Computed values

## Li4Ba2SrP4 (space group Immm)
DFT (r2SCAN) results
distance to the next valence band: 0.06 eV

## CsSiBO4 (space group Pna21, no. 33)
DFT (r2SCAN) results
electron density of states mass: 0.50 m_e
effective density of conduction states at 300 K: 8.9e+18 per cm³
distance to the next conduction band: 0.12 eV
hole mass: 3.8 m_e
hole density of states mass: 7.2 m_e
effective density of valence states at 300 K: 4.9e+20 per cm³

## Ga4Sb3As (space group P-43m)
r2SCAN+rVV10 results
band centre from the valence band top (filled shells, Sb 5p): -3.00 eV
electrons per atom (filled shells, As 4s): 1.5
band centre from the valence band top (filled shells, As 4s): -11.41 eV
electrons per atom (filled shells, As 4p): 3.6
band centre from the valence band top (filled shells, As 4p): -3.45 eV

## RaSr2Mn2Si4O14 (space group C2, no. 5)
r2SCAN+U results
bulk over shear modulus: 2.39
longitudinal sound speed: 5.87 km/s
transverse sound speed: 3.04 km/s
mean sound speed: 3.41 km/s
Debye temperature: 432 K
minimum lattice thermal conductivity: 1.2 W/(m K)